Simulation summary

DFT-r2SCAN gives Ga5Ge3 [P-43m] a unit cell volume of 191.5 Å³ and a number of formula units Z of 1.